Computed values

B20 PtAl (P213) | SevenNet-0 (machine-learned potential) | lowest ω_opt(Γ) (< 0 if imaginary): 65.58 cm-1
tetragonal AuInI4 (#82) | r2SCAN | lowest ω_opt(Γ) (< 0 if imaginary): 14.82 cm-1